We ran r2SCAN+SOC on valence-band holes in In₂ZnSeS₃ (space group P2/m, No. 10) and found that its maximum S²σ/τ at 300 K is 7.0 ×10¹⁰ W/(m K² s), its maximum S²σ/τ at 600 K is 19 ×10¹⁰ W/(m K² s) and its maximum S²σ/τ at 900 K is 30 ×10¹⁰ W/(m K² s).
We ran r2SCAN+U on V₂TaSnO₈ (space group Cmmm, No. 65) and found that its magnetic moment per atom is 0.25 μB/atom.
When Mo₆W₃Nb₂Ta (space group Immm, No. 71) is calculated with r2SCAN, the n(Mo 4d) per atom summed over filled states is 5.3 and the centroid of the occupied Mo 4d PDOS (E_F = 0) is -2.48 eV.
We ran MACE-MPA-0 (machine-learned potential) on CuPt₄Ta₃ (space group Pmmm, No. 47) and found that its formation energy per atom is -0.51 eV per atom.
We ran r2SCAN on AlW₂Si (space group P4mm, No. 99) and found that its imaginary dielectric function ε_2 (interband only) at 0.5 eV is 7.0, its imaginary dielectric function ε_2 (interband only) at 0.75 eV is 9.2, its imaginary dielectric function ε_2 (interband only) at 1 eV is 15, its imaginary dielectric function ε_2 (interband only) at 1.25 eV is 17, its imaginary dielectric function ε_2 (interband only) at 1.5 eV is 15 and its imaginary dielectric function ε_2 (interband only) at 2 eV is 21.
We ran r2SCAN on Bi₂Ti₄N (space group I4/mmm, No. 139) and found that its mean Bader atomic volume of titanium is 12.1 Å³, its mean Bader atomic volume of bismuth is 34.8 Å³ and its mean Bader atomic volume of nitrogen is 11.4 Å³.
When Cu₂Pd₃Mg₂ (space group C2/m, No. 12) is calculated with r2SCAN, the ⟨q_Bader⟩(Mg) is 1.59 e, the ⟨q_Bader⟩(Pd) is -0.98 e and the ⟨q_Bader⟩(Cu) is -0.13 e.
We ran DD-RSH-CAM on Sr₃OSe₂ (space group P3̄m1, No. 164) and found that its computed minimum direct band gap is 3.952 eV.
We ran LDA on Mn₂Mg₂SeTe₃ (space group P4̄m2, No. 115) (in the unit cell of Mg₂Zn₂SeTe₃) and found that its magnetic moment per atom is 1.25 μB/atom.
We ran BEEF-vdW on Ni₃CoSi₄ (space group R3, No. 146) ((112̄0) biaxial strain, ε_∥ = +3%, ε_⊥ = 0) and found that its computed E_g is 0.00 eV.
We ran r2SCAN on CuTaSi (space group Imma, No. 74) and found that its formation energy per atom is -0.40 eV per atom.
We ran LAK on Ti3Nb2Ru6Al (space group Pmm2) (remark: doubtful: the average over energy may be far from the value at the Fermi level itself, and can even change the other way) and found that its N(E) within ~0.4 eV of E_F is 0.374 states/eV per atom.
We ran r2SCAN on GaIrMg (space group I4mm, No. 107) (remark: elastically unstable) and found that its second-order elastic constant C11 is 163 GPa, its second-order elastic constant C12 is 168 GPa, its second-order elastic constant C13 is 89.1 GPa, its second-order elastic constant C33 is 133 GPa, its second-order elastic constant C44 is 114 GPa and its second-order elastic constant C66 is 94.6 GPa.
We ran r2SCAN on a (010)-oriented CaS₃O₁₀ surface (space group P2₁/c, No. 14) (top layer O (out of SO), then O, O, S (out of SO) and SO) and found that its surface energy is 0.25 J/m².
We ran r2SCAN on Ca₂₀Ge₉Si₃O₄₄ (space group P1, No. 1) and found that its mean Bader atomic volume of calcium is 12.0 Å³, its mean Bader atomic volume of germanium is 8.1 Å³, its mean Bader atomic volume of silicon is 2.9 Å³ and its mean Bader atomic volume of oxygen is 15.9 Å³.
When Cu₂BS₃ (space group Cmc2₁, No. 36) is calculated with r2SCAN, the unscreened Drude plasma frequency ħω_p is 2.57 eV, the minimum unscreened plasma energy over polarizations is 2.20 eV, the solar absorptance of an opaque sample is 67 %, the visible light transmittance of a 10 nm film is 86 %, the hyperbolic bandwidth is 0.00 eV and the mean imaginary part of the interband dielectric function from 800 to 2500 nm is 10.
When Cr₈Fe₃MgO₁₆ (space group P4̄m2, No. 115) (for T = 600 K) is calculated with r2SCAN+U, the lattice thermal conductivity along the a axis is 8.5 W/mK, the b-direction phonon thermal conductivity k_ph is 8.5 W/mK and the κ_lat (c axis) is 8.2 W/mK.
We ran r2SCAN on Au₂RbCsTe₂Se₄ (space group C2, No. 5) (uniaxially strained by +0.5% along [100]) and found that its atomic volume is 34.3 Å³/atom.
We ran HSE06 on migration of the Ti interstitial in diamond-cubic C (neutral charge state) and found that its migration energy for three-dimensional diffusion is 1.40 eV.
When Rb2KIrCl6 (space group P-3m1) is calculated with HSE06, the computed E_g is 3.61 eV.
When SnCoMgF₆ (space group P312, No. 149) is calculated with r2SCAN+U, the energy above the hull (EAH) is 65 meV atom⁻¹, the ρ is 4.20 g/cm^3 and the formation energy E_f calculated with spin–orbit coupling (SOC) is -2.808 eV per atom.
When AlGaAg₂O₄ (space group I4̄, No. 82) is calculated with r2SCAN+SOC, the spin-orbit-induced spin splitting in the valence band is 34 meV and the spin-splitting energy ΔE (CB) is 0.00 meV.
When C₅H₇Br₂ClN₂O (space group P2₁/c, No. 14) is calculated with HSE06, the computed direct gap E_g^dir is 3.36 eV and the computed band gap in the presence of spin-orbit coupling is 3.36 eV.
When the point defect N_{Se} in InMg₂LiSe₄ (space group Pmn2₁, No. 31) (on the 2a site, fractional coordinates 0, 0.83, 0.12) is calculated with r2SCAN+rVV10 with HSE06 band edges, the full width at half maximum of the emission band at 300 K for electron capture at charge 0 is 0.43 eV.